DFT results

V2K2Rb2O7 (space group C2/m) | r²SCAN | nearest neighbours (V–O): 1.68 Å | nearest neighbours (Rb–O): 2.72 Å | nearest neighbours (K–O): 2.78 Å
Na7H5O (space group Cmcm) | r²SCAN | electron density of states mass: 1.4 m_e | effective density of conduction states at 300 K: 4.1e+19 per cm³ | distance to the next conduction band: 0.23 eV | hole mass: 2.4 m_e | hole density of states mass: 9.7 m_e | effective density of valence states at 300 K: 7.6e+20 per cm³
wurtzite magnesium telluride (space group P6_3mc), Sb_Te | HSE (remark: further charges may be stable) | transition level above valence band (+3/+1): 0.27 eV | transition level below conduction band (+3/+1): 3.11 eV | transition level above valence band (+1/0): 0.75 eV | transition level below conduction band (+1/0): 2.63 eV | transition level above valence band (0/-1): 1.11 eV | transition level below conduction band (0/-1): 2.27 eV
CaTi2O5 (space group Cmcm) | r²SCAN | formation energy: -3.38 eV per atom
Hf2P2O12S (space group Cc) | r²SCAN | elastic constant (C44): 48.9 GPa | elastic constant (C55): 49.7 GPa | elastic constant (C66): 45.7 GPa | elastic constant (C15): -1.9 GPa | elastic constant (C25): -16.0 GPa | elastic constant (C35): -11.2 GPa
ReZn2LiN4 (space group Pmn2_1) | r²SCAN | mean Bader charge (Li): 0.89 e | mean Bader charge (Zn): 1.19 e | mean Bader charge (Re): 2.34 e | mean Bader charge (N): -1.40 e
FeHf3Sc3As2 (space group P-62m) | r²SCAN | log moment slope with log volume: 1.03 | hydrostatic bulk modulus: 96.4 GPa
chromium(110)/thortveitite-type scandium disilicate (110) | r2SCAN+rVV10 with HSE06 band edges | electron barrier: 1.45 eV
Al2B (space group P-6m2) | r²SCAN | density: 2.24 g/cm³ | energy above competing phases: 230 meV/atom | cohesive energy: 4.26 eV/atom | states at Fermi level: 0.20 per eV per atom
SnFeMgLaO6 (space group Pc) | r2SCAN+U | bulk modulus: 173 GPa
Sr2ZnZrS5 (space group Cmc21) | HSE06+SOC | undoped Seebeck coefficient with scattering by density of states (900 K): -643 μV/K
NbTa3AsN3 (space group Cm) | MS1 | density of states within about 0.2 eV of the Fermi level: 0.068 states/eV per atom